Simulation summary

compound & symmetry & method & result \\
\hline
Ba4YSbO8 & Cmmm & SevenNet-0 (machine-learned potential) & cell volume V (Z = 2) 495.9 Å³ \\
Hf4Te3SeH4I4 & R3m & HSE06+D3 & unit cell volume (hexagonal axes, 48 atoms) 1056 Å³; volume per atom 22.01 Å³ \\
CaIn2P2 & P63/mmc, No. 194 & r2SCAN+rVV10 & cell volume (10 atoms) 245.1 Å³; volume per atom 24.51 Å³ \\
Cd2Cl2F4InTl & I4mm, No. 107 & GGA-PBEsol & unit cell volume (Z = 2) 419.5 Å³ \\
BiIn6SbTe4 & C2/m, No. 12 & HSEsol & cell volume (24 atoms) 685.1 Å³; volume per atom 28.55 Å³ \\
Ti4ZnInN2 & P-6m2 & SOGGA & conventional cell volume 106.4 Å³; number of atoms in the cell 8; volume per atom 13.30 Å³ \\
O6Pb2SbY & C2/c, No. 15 & r²SCAN & volume of the conventional unit cell (40 atoms) 578.4 Å³; volume per atom 14.46 Å³ \\
O8Si3Sn & C2, No. 5 & SevenNet-0 (machine-learned potential) & unit-cell volume 396.7 Å³; number of atoms in the cell 24 \\
Mg3Cu2O4Cl2 & I4/mmm & DFT-LDA & unit cell volume (22 atoms) 263.8 Å³ \\
MoO2 & Fm-3m, No. 225 & r2SCAN+U & unit-cell volume (12 atoms) 120.4 Å³; volume per atom 10.03 Å³ \\
Ru4SiZr5 & P4/mmm, No. 123 & r²SCAN & volume of the conventional unit cell 174.2 Å³; number of formula units Z 1 \\
Ta3Te4 & C2/m & r²SCAN & conventional cell volume (14 atoms) 338.1 Å³ \\